crystal; space group; method; remark; formation energy per atom [eV/atom]; expt.
Y₅Sc₃Bi₆As₂; R3̄m; BEEF-vdW; doubtful: it includes the strain energy of another functional's geometry; -0.84; -
La₄Ni₃Sb₈; P4̄m2; WC; doubtful: it includes the strain energy of another functional's geometry; -0.75; -
ordered Si₂.₅Ge₁.₅C; R3m; GAM; doubtful: it includes the strain energy of another functional's geometry; 0.50; -
Ti₂RhPd₅; Pbam; r2SCAN; -; -0.66; -
In₂NpBr₃F₃; Imm2; r2SCAN; -; -2.15; -
MnAsO₂At; P2₁/m; r2SCAN; -; -1.11; -
Ag₂Ta₄O₁₁; R3̄c; r2SCAN; -; -2.60; -
Ca₈Mg₂Rh; C2/m; HSE06; doubtful: it includes the strain energy of another functional's geometry; -0.10; -
LaNiSn₃; Pmn2₁; r2SCAN; -; -0.55; -
ordered Sr₀.₅Ca₀.₅PtGa₂; Amm2; HSE06; doubtful: it includes the strain energy of another functional's geometry; -0.82; -
SrRuO(O2)2; P4/mcc; r²SCAN+U; -; -1.43; -
CuAl2-type Fe₂B; -; revPBE; -; -0.30; formation enthalpy = -71.2 kJ/mol (tetragonal)